Simulation summary

crystal, space group, system, theory, remark, result
NaCl5, Cm, -, r²SCAN+rVV10, -, V/N 26.5 A^3/atom
La2Sc, C2/m, -, r²SCAN, "metallic, and in good metals electrons carry most of the heat", ratio of bulk modulus to shear modulus 1.42; longitudinal speed of sound 3.26 km/s; speed of sound (transverse waves) 1.97 km/s; average sound velocity 2.18 km/s; TD 200 K; minimum lattice thermal conductivity 0.38 W m-1 K-1
Sn4TeS3, Pm, for T = 300 K, r²SCAN+rVV10, -, ω at 50% κph accumulation 39 cm⁻¹; ω at 90% κph accumulation 96 cm⁻¹
V2Mn3Al, Cmmm, (010) surface, r²SCAN, -, surface formation energy 1.99 J/m2
Ca3Au3Ga2, Cmcm, -, r²SCAN, -, NN Au–Ga separation 2.58 angstrom; NN Ca–Au separation 3.06 angstrom; NN Ca–Ga separation 3.14 angstrom
BaPd2S4, P2_1/m, -, r²SCAN, -, fixed-lattice dE_CBM/dT at 300 K -0.22 meV/K; CBM ZPR (fixed lattice) -37 meV; fixed-lattice ΔE_CBM(300 K) -84 meV
Ti2Fe4AlGa, Pmma, "hafnium dopant on a titanium site (14-fold site), doped with 12.5% hafnium", r²SCAN, "doubtful: the cells may be in different spin or electronic states, so their differences needn't come from the stated change", a 4.269 angstrom; cell parameter along the b axis 5.669 angstrom; unit-cell edge length c 8.547 angstrom; average distance from the impurity site to the 14 nearest atoms 2.751 angstrom; change in average atomic volume 2.873 %
Li3Tl3CdBr8, R-3m, -, r²SCAN+rVV10, -, V/N 28.4 A^3/atom
Zn4Ga2As3I5, Pmm2, -, r²SCAN, -, computed direct band gap 0.82 eV
RbSbSeO6, P312, -, HSE06, -, computed band gap 4.37 eV
cubic PbS (110)/cubic Gd3Ga5O12 (110), -, -, r²SCAN+rVV10, -, W_sep 1.33 J/m2; closest atomic contact across the interface 2.23 angstrom; interface dipole potential step ΔV 1.06 eV
15R-silicon carbide, -, "silicon on the carbon site, at (0, 0, 0.05) on Wyckoff site 3a, growth optimized to form this defect", r²SCAN with HSE06 band edges, -, "defect formation energy ΔHD,q (q = +1, EF = EV) 3.18 eV; defect formation energy ΔHD,q (q = 0, EF = EV) 3.76 eV"
MgZnSe2, P3m1, CB electrons, HSE06+SOC, -, thermopower at 300 K for a doping level of 1e+18 cm⁻³ -244 μV K⁻¹; thermopower at 300 K for a doping level of 1e+19 cm⁻³ -87 μV K⁻¹; thermopower at 300 K for a doping level of 1e+20 cm⁻³ -24 μV K⁻¹
LiBa4CuC2O10, I-42m, "+1.5% uniaxial strain along [100], other dimensions held", PBEsol, -, computed band gap 1.12 eV
IrAsTe, P2_1/c, "(001) surface, film thickness 12.4 Å", TM, -, surface ionisation energy 4.78 eV
La2Hf2O5S2, I4/mmm, -, r²SCAN, -, ∂Eg/∂p -16.8 meV/GPa; computed volume deformation potential of the band gap aV 2.18 eV; computed hydrostatic deformation potential of the lowest direct gap (dE/d ln V) 2.17 eV; K 130 GPa
Li2ZnGeTe2Se2, P1, -, PBEsol, -, transverse acoustic velocity vT in polycrystalline form 1.718 km/s; Debye characteristic temperature from elastic data 193.7 K
Ni2In on 4H-SiC(0001), -, -, r²SCAN with HSE06 band edges, this method failed its lab check, Ec − EF at the interface 1.42 eV; EF − Ev at the interface 1.72 eV
amorphous Nb2O5, -, "holes trapped by the film itself, mean over sites", HSE06, this method missed its lab check; a learned potential made the glass; only 1 of 6 sites gave a value, vertical trap level above the valence band edge for q = +2 → +1 4.35 eV; Ec − E_vert(+2→+1) -0.03 eV
NaZnPOS3, P1, -, r²SCAN+SOC, -, valence-band spin splitting 1 meV; SOC-induced conduction-band spin splitting 9 meV
La2YTl3Se6, C2/m, -, r²SCAN, -, static dielectric constant κ 21.6
Hg2Be4Se3Te3, P3m1, -, PET-OMat-S (machine-learned potential), -, V/N 24.0 A^3/atom
Sr2Pt7O18, P-1, -, r²SCAN, -, Fermi-level DOS projected onto Sr 4d orbitals (per eV per Sr atom) 0.029; Fermi-level DOS projected onto Pt 5d orbitals (per eV per Pt atom) 0.25; Fermi-level DOS projected onto O 2p orbitals (per eV per O atom) 0.15
La2O2Te (lanthanum oxytelluride), I4/mmm, "fluorine dopant on a tellurium site, at the defect's most favorable μ limit", r²SCAN with HSE06 band edges, -, "defect formation energy ΔHD,q (q = +1, EF = EV) -1.23 eV; defect formation energy ΔHD,q (q = 0, EF = EV) 1.05 eV"
C17H12ClN3O5, P-1, -, r²SCAN+rVV10, -, C 2p orbital occupancy per atom 2.6; centre of gravity of the occupied C 2p states with respect to the top of the valence band -5.11 eV; H 1s orbital occupancy per atom 0.6; centre of gravity of the occupied H 1s states with respect to the top of the valence band -5.86 eV; O 2p orbital occupancy per atom 4.4; centre of gravity of the occupied O 2p states with respect to the top of the valence band -4.16 eV
SnPb3F4Br4, Cm, +0.8% uniaxial deformation along [010], DD-RSH-CAM+SOC, -, computed minimum direct band gap 3.457 eV
GeV4S8, I-4m2, "(001) surface, ending in 4 S over 2 V, from the bulk band edges", r²SCAN, -, surface ionisation energy 5.43 eV
NaInNpBr6, P-31c, -, r²SCAN+rVV10, -, in-plane (ab) electron effective mass 13 mₑ; effective electron mass in the c direction 15 mₑ
YbBe2H6, P-1, -, r²SCAN, -, "plasma frequency ωp 0.39 eV; vF,rms 1.33 ×10⁵ m/s; ρ0λ product 616 ×10⁻¹⁶ Ω m²; lowest plasma frequency ωp 0.19 eV; largest principal plasma frequency 0.51 eV; ρλ along the most favorable axis 404 ×10⁻¹⁶ Ω m²"
CaLaPTe, R3m, "neutral La vacancy, 28-atom cell", DD-r²SCANH, "doubtful: differences from other cells or methods may come from unequal k-meshes, smearings or other settings", maximum local spin moment 0.301 Bohr magnetons
WMo3B4, Imm2, -, r²SCAN, -, unscreened Drude plasma frequency ħω_p 5.58 eV; minimum Drude plasma frequency over polarization directions 4.77 eV; negative of the ratio of the real to the imaginary part of the permittivity at 633 nm 0.22; solar absorptance of an opaque sample 35 %; visible transmittance T_vis at a film thickness of 10 nm 17 %; hyperbolic bandwidth 0.00 eV
ZnMnSnO4, Imma, -, r²SCAN+U, -, m*_DOS (electrons) 0.27 mₑ; effective density of states at the conduction band edge at 300 K 3.5e+18 cm^-3; energy difference from the first conduction band to the next with the same spin 2.60 eV; hole effective mass 2.4 mₑ; effective hole mass for density of states calculations 6.0 mₑ; effective valence band density of states (300 K) 3.7e+20 cm^-3